DFT results

With rVV10, we obtain for TiSnS2Se2 in P-3m1 a unit cell volume (6 atoms) of 140.4 Å³ and a volume per atom of 23.41 Å³.
With PET-MAD-S 1.6 (machine-learned potential), we obtain for In₂GeSTe₂ in P3m1, no. 156 a volume of the conventional unit cell of 164.1 Å³, a number of formula units Z of 1 and a volume per atom of 27.34 Å³.
With PET-MAD-S 1.6 (machine-learned potential), we obtain for In₃P₂Sb in Imm2, no. 44 a unit-cell volume of 341.5 Å³ and a number of atoms in the cell of 12.
Calculations on HfGe2O6 in P42/mnm with HSE06 yield a conventional cell volume of 186.5 Å³ and a number of formula units Z of 2.
With PBEsol+D3(BJ), we obtain for SiBiTe₃ in R-3, no. 148 a unit-cell volume (hexagonal axes) of 902.7 Å³, a number of atoms in the cell of 30 and a volume per atom of 30.09 Å³.
Calculations on CoCu₂Al₆ in P-3m1, no. 164 with PBEsol yield a cell volume V (Z = 1) of 139.2 Å³ and a volume per atom of 15.47 Å³.
Calculations on Mg3N2 in R-3c with optB88-vdW yield a unit cell volume (hexagonal axes) of 375.1 Å³ and a number of formula units Z of 6.
Calculations on Ag3BiS3 in R3c with r2SCAN yield a unit cell volume (hexagonal axes) of 956.8 Å³ and a number of atoms in the cell of 42.
With PBE, we obtain for Mo₄CoB₃ in I4/mcm, no. 140 a unit cell volume (Z = 4) of 354.2 Å³.
Calculations on LiAcSiO₄ in Pnma, no. 62 with r2SCAN yield a cell volume V (Z = 4) of 366.8 Å³.
With PET-MAD-S 1.6 (machine-learned potential), we obtain for In2PbBr6 in R3 a unit-cell volume (hexagonal axes) of 919.6 Å³ and a number of formula units Z of 3.
With r2SCAN, we obtain for GeTc₂O₆ in P4₂/mnm, no. 136 a unit-cell volume (18 atoms) of 188.3 Å³ and a volume per atom of 10.46 Å³.
With r2SCAN, we obtain for CuCrP₂Se₆ in C2, no. 5 a conventional cell volume (Z = 2) of 466.6 Å³.
With PBEsol, we obtain for TiSiO₄ in C2, no. 5 a unit cell volume of 536.6 Å³, a number of atoms in the cell of 36 and a volume per atom of 14.90 Å³.
Calculations on LaCCl in C2/m, no. 12 with r2SCAN+rVV10 yield a cell volume of 276.7 Å³ and a number of formula units Z of 4.
Calculations on ThZnAsN in P4/nmm with r2SCAN yield a unit cell volume of 151.4 Å³, a number of atoms in the cell of 8 and a volume per atom of 18.92 Å³.
Calculations on Pd₃V₄Te₁₆ in C2/m, no. 12 with r2SCAN+rVV10 yield a volume of the unit cell of 1201 Å³ and a number of atoms in the cell of 46.
Calculations on Rb6Hg3Ge4O12 in P1 with r2SCAN yield a conventional cell volume (25 atoms) of 486.5 Å³.
With r2SCAN, we obtain for RbZn2PPo in I4mm a cell volume (Z = 2) of 270.1 Å³ and a volume per atom of 27.01 Å³.
With r2SCAN, we obtain for Zr₂HgAl in I4/mmm, no. 139 a unit cell volume (8 atoms) of 161.3 Å³.
With PBE+U, we obtain for CaNd₃Mn₄O₁₂ in Pm, no. 6 a volume of the unit cell of 238.0 Å³ and a number of formula units Z of 1.
Calculations on Ag7Cd in Cmmm with PBEsol yield a unit-cell volume (16 atoms) of 271.7 Å³ and a volume per atom of 16.98 Å³.
Calculations on Y2CuO4 in I4/mmm with SevenNet-l3i5 (machine-learned potential) yield a conventional cell volume of 177.5 Å³ and a number of formula units Z of 2.
With PBEsol, we obtain for orthorhombic Cd₂SnO₄ a cell volume (Z = 2) of 177.0 Å³.
With r2SCAN, we obtain for C15 PrPt₂ a unit cell volume (24 atoms) of 472.6 Å³.
Calculations on CdAl₂SiP₄ in Pc, no. 7 with r2SCAN yield a volume of the unit cell (Z = 2) of 334.7 Å³.
With r2SCAN+rVV10, we obtain for NaTlCdTe₂ in C2/m, no. 12 a volume of the unit cell of 658.2 Å³, a number of atoms in the cell of 20 and a volume per atom of 32.91 Å³.
Calculations on K₂Sb₂STe₂Se in P1, no. 1 with PET-OMAD-S (machine-learned potential) yield a cell volume of 274.5 Å³, a number of formula units Z of 1 and a volume per atom of 34.32 Å³.
With PBE, we obtain for Rb₂HfSb₂ in Ibam, no. 72 a unit cell volume of 880.4 Å³ and a number of atoms in the cell of 20.
With r2SCAN, we obtain for Ta₂MnRu in Fm-3m, no. 225 a cell volume V (Z = 4) of 239.0 Å³.
Calculations on In₄Al₃N₇ in R3m, no. 160 with PET-MAD-S 1.6 (machine-learned potential) yield a volume of the unit cell (hexagonal axes, 42 atoms) of 558.6 Å³.
With r2SCAN, we obtain for La₃Mg₂Ag₃Cd in Amm2, no. 38 a conventional cell volume of 467.8 Å³ and a number of atoms in the cell of 18.